| crystal | symmetry | theory | energy of formation [eV per atom] |
|---|---|---|---|
| MgV₂Rh₂ | I4/mmm, No. 139 | GGA-PBEsol | -0.4 |